{"formula": "BaPtF", "sg": "R-3m", "case": "holes in the valence band", "xc": "HSE06 with spin–orbit coupling", "Seebeck coefficient at 300 K (doping 1e+18 per cm³) [μV/K]": 697, "Seebeck coefficient at 300 K (doping 1e+19 per cm³) [μV/K]": 499, "Seebeck coefficient at 300 K (doping 1e+20 per cm³) [μV/K]": 302, "Seebeck coefficient at 300 K (doping 1e+21 per cm³) [μV/K]": 119}
{"formula": "AsOF", "sg": "Cc", "case": "negative charge carriers (e⁻)", "xc": "r2SCAN with spin–orbit coupling", "Seebeck coefficient at 300 K (doping 1e+18 per cm³) [μV/K]": -539, "Seebeck coefficient at 300 K (doping 1e+19 per cm³) [μV/K]": -344, "Seebeck coefficient at 300 K (doping 1e+20 per cm³) [μV/K]": -179, "Seebeck coefficient at 300 K (doping 1e+21 per cm³) [μV/K]": -89}
{"formula": "K2Zr(BO3)2", "sg": "R-3m", "case": "negative charge carriers (e⁻)", "xc": "r2SCAN with spin–orbit coupling", "Seebeck coefficient at 300 K (doping 1e+18 per cm³) [μV/K]": -512, "Seebeck coefficient at 300 K (doping 1e+19 per cm³) [μV/K]": -316, "Seebeck coefficient at 300 K (doping 1e+20 per cm³) [μV/K]": -139, "Seebeck coefficient at 300 K (doping 1e+21 per cm³) [μV/K]": -39}
{"formula": "Ga2SbAs", "sg": "I-42d", "case": "holes", "xc": "r2SCAN with spin–orbit coupling", "remark": "The undoped crystal's own electrons and holes change the coefficient by 10 μV/K or more up to 10¹⁸ per cm³ at 900 K, and the second set's often at heavier doping and lower temperature too. Those values hang on the gap, and on giving electrons and holes the same relaxation time. r2SCAN usually makes a gap too narrow. HSE06 gives these bands a gap of 0.97 eV", "Seebeck coefficient at 300 K (doping 1e+18 per cm³) [μV/K]": 403, "Seebeck coefficient at 300 K (doping 1e+19 per cm³) [μV/K]": 219, "Seebeck coefficient at 300 K (doping 1e+20 per cm³) [μV/K]": 81, "Seebeck coefficient at 300 K (doping 1e+21 per cm³) [μV/K]": 31}
{"formula": "Li5Pt2H9", "sg": "I4/mcm", "case": "negative charge carriers (e⁻)", "xc": "r2SCAN with spin–orbit coupling", "remark": "The undoped crystal's own electrons and holes change the coefficient by 10 μV/K or more up to 10¹⁸ per cm³ at 300 K, up to 10¹⁹ at 600 K and up to 10²⁰ at 900 K, and the second set's often at heavier doping and lower temperature too. Those values hang on the gap, and on giving electrons and holes the same relaxation time. r2SCAN usually makes a gap too narrow. HSE06 gives these bands a gap of 0.78 eV", "Seebeck coefficient at 300 K (doping 1e+18 per cm³) [μV/K]": -273, "Seebeck coefficient at 300 K (doping 1e+19 per cm³) [μV/K]": -196, "Seebeck coefficient at 300 K (doping 1e+20 per cm³) [μV/K]": -60}
{"formula": "AuSb2S2", "sg": "P2_1/m", "case": "holes in the valence band", "xc": "r2SCAN with spin–orbit coupling", "remark": "The undoped crystal's own electrons and holes change the coefficient by 10 μV/K or more up to 10²¹ per cm³ at 300 K, up to 10²¹ at 600 K and up to 10²¹ at 900 K, and the second set's often at heavier doping and lower temperature too. Those values hang on the overlap, and on giving electrons and holes the same relaxation time. r2SCAN can close a real gap. HSE06 gives these bands no gap", "Seebeck coefficient at 300 K (doping 1e+18 per cm³) [μV/K]": 4, "Seebeck coefficient at 300 K (doping 1e+19 per cm³) [μV/K]": 4, "Seebeck coefficient at 300 K (doping 1e+20 per cm³) [μV/K]": 4, "Seebeck coefficient at 300 K (doping 1e+21 per cm³) [μV/K]": 1}
{"formula": "cubic CaTiO3", "case": "holes in the valence band", "xc": "r2SCAN with spin–orbit coupling", "Seebeck coefficient at 300 K (doping 1e+18 per cm³) [μV/K]": 709, "Seebeck coefficient at 300 K (doping 1e+19 per cm³) [μV/K]": 511, "Seebeck coefficient at 300 K (doping 1e+20 per cm³) [μV/K]": 316, "Seebeck coefficient at 300 K (doping 1e+21 per cm³) [μV/K]": 142}
{"formula": "MgNiF6", "sg": "R-3", "case": "negative charge carriers (e⁻)", "xc": "HSE06 with spin–orbit coupling", "remark": "The electrons are so heavy that they may hop rather than move in bands, which the calculation assumes", "Seebeck coefficient at 300 K (doping 1e+18 per cm³) [μV/K]": -805, "Seebeck coefficient at 300 K (doping 1e+19 per cm³) [μV/K]": -606, "Seebeck coefficient at 300 K (doping 1e+20 per cm³) [μV/K]": -408, "Seebeck coefficient at 300 K (doping 1e+21 per cm³) [μV/K]": -214}
{"formula": "KGaH2", "sg": "Cmcm", "case": "holes in the valence band", "xc": "r2SCAN with spin–orbit coupling", "Seebeck coefficient at 300 K (doping 1e+18 per cm³) [μV/K]": 636, "Seebeck coefficient at 300 K (doping 1e+19 per cm³) [μV/K]": 437, "Seebeck coefficient at 300 K (doping 1e+20 per cm³) [μV/K]": 239, "Seebeck coefficient at 300 K (doping 1e+21 per cm³) [μV/K]": 38}
{"formula": "ZnZrO3", "sg": "R-3c", "case": "holes in the valence band", "xc": "r2SCAN with spin–orbit coupling", "Seebeck coefficient at 300 K (doping 1e+18 per cm³) [μV/K]": 686, "Seebeck coefficient at 300 K (doping 1e+19 per cm³) [μV/K]": 488, "Seebeck coefficient at 300 K (doping 1e+20 per cm³) [μV/K]": 295, "Seebeck coefficient at 300 K (doping 1e+21 per cm³) [μV/K]": 134}
{"formula": "ZrSiSe", "sg": "P4/nmm", "case": "negative charge carriers (e⁻)", "xc": "HSE06 with spin–orbit coupling", "Seebeck coefficient at 300 K (doping 1e+21 per cm³) [μV/K]": -37}
{"formula": "BeCdSi2P4", "sg": "I-4", "case": "holes", "xc": "r2SCAN with spin–orbit coupling", "Seebeck coefficient at 300 K (doping 1e+18 per cm³) [μV/K]": 508, "Seebeck coefficient at 300 K (doping 1e+19 per cm³) [μV/K]": 316, "Seebeck coefficient at 300 K (doping 1e+20 per cm³) [μV/K]": 152, "Seebeck coefficient at 300 K (doping 1e+21 per cm³) [μV/K]": 74}